{"formula": "Mn3SnBi", "sg": "#62", "xc": "r2SCAN+rVV10", "cell volume V (20 atoms) [Å³]": 392.6, "volume per atom [Å³]": 19.63}
{"formula": "BaCu2Al", "sg": "#166", "xc": "PET-MAD-S 1.6 (machine-learned potential)", "unit cell volume (hexagonal axes) [Å³]": 277.3, "number of atoms in the cell": 12}
{"formula": "Y2AgGe", "sg": "Amm2", "xc": "r2SCAN", "conventional cell volume [Å³]": 193.3, "number of atoms in the cell": 8, "volume per atom [Å³]": 24.16}
{"formula": "BaRh2Zn", "sg": "R-3m", "xc": "MACE-MPA-0 (machine-learned potential)", "volume of the unit cell (hexagonal axes, Z = 3) [Å³]": 288.0}
{"formula": "RbK3C4O4", "sg": "#38", "xc": "PBEsol", "unit cell volume (24 atoms) [Å³]": 395.8}
{"formula": "Al31NbO48", "sg": "#146", "xc": "r2SCAN", "cell volume V (hexagonal axes) [Å³]": 2071, "number of atoms in the cell": 240}
{"formula": "ZrSiC2", "sg": "#186", "xc": "PBE", "cell volume (Z = 2) [Å³]": 107.5}
{"formula": "Au5Cu", "sg": "#65", "xc": "EAM (force field)", "volume of the conventional unit cell [Å³]": 189.6, "number of formula units Z": 2}
{"formula": "Rb4Pb3Sn", "sg": "P-43n", "xc": "r2SCAN+rVV10", "unit cell volume (64 atoms) [Å³]": 2824}
{"formula": "Bi (elemental bismuth)", "sg": "#229", "xc": "PBE", "volume of the conventional unit cell (2 atoms) [Å³]": 64.14}
{"formula": "CoInSi", "sg": "#11", "xc": "MACE-MPA-0 (machine-learned potential)", "cell volume (6 atoms) [Å³]": 93.67}
{"formula": "MnFe4PdCo2", "sg": "Pmmm", "xc": "MACE-MPA-0 (machine-learned potential)", "cell volume (Z = 1) [Å³]": 98.88}
{"formula": "PbTiGeO5", "sg": "C2/c", "xc": "PBEsol", "volume of the conventional unit cell [Å³]": 413.9, "number of atoms in the cell": 32, "volume per atom [Å³]": 12.94}
{"formula": "Sr2Au10AlGa", "sg": "#115", "xc": "SevenNet-0 (machine-learned potential)", "volume of the unit cell [Å³]": 286.9, "number of atoms in the cell": 14}
{"formula": "Ba2ZnV2O8", "sg": "#14", "xc": "B3LYP", "volume of the unit cell [Å³]": 829.9, "number of formula units Z": 4, "volume per atom [Å³]": 15.96}
{"formula": "ordered Ta0.25Nb0.75P", "sg": "#1", "xc": "PBE", "volume of the conventional unit cell [Å³]": 127.6, "number of atoms in the cell": 8, "volume per atom [Å³]": 15.95}
{"formula": "LaScCo4B4", "sg": "P4/mmm", "xc": "r2SCAN", "unit cell volume [Å³]": 116.1, "number of formula units Z": 1}
{"formula": "K2InAlTe4", "sg": "#82", "xc": "r2SCAN", "cell volume [Å³]": 616.0, "number of formula units Z": 2}
{"formula": "Hf2ZrMo", "sg": "#123", "xc": "r2SCAN", "volume of the conventional unit cell [Å³]": 82.28, "number of formula units Z": 1}
{"formula": "CoNiSi4", "sg": "#12", "xc": "SevenNet-0 (machine-learned potential)", "volume of the unit cell [Å³]": 314.5, "number of atoms in the cell": 24}
{"formula": "TiNb2Ta2N5", "sg": "#156", "xc": "r2SCAN", "unit cell volume (10 atoms) [Å³]": 106.1}
{"formula": "PdAlSi", "sg": "#216", "xc": "r2SCAN", "cell volume V [Å³]": 193.8, "number of atoms in the cell": 12}
{"formula": "Rh2P", "sg": "Fm-3m", "xc": "PBEsol", "unit cell volume [Å³]": 165.0, "number of formula units Z": 4}
{"formula": "Y3IrCu2Al3", "sg": "P-62m", "xc": "PET-OMat-S (machine-learned potential)", "cell volume (Z = 1) [Å³]": 174.7, "volume per atom [Å³]": 19.41}